DFT results

## Hf-Pt-Co compound Hf4Pt3Co (Pm, No. 6)
SevenNet-0 (machine-learned potential) results
cell volume V: 145.5 Å³
number of formula units Z: 1

## hafnium aluminum carbide (Hf3AlC) (Cmcm, No. 63)
DFT-PBEsol results
cell volume V (Z = 4): 339.2 Å³
volume per atom: 16.96 Å³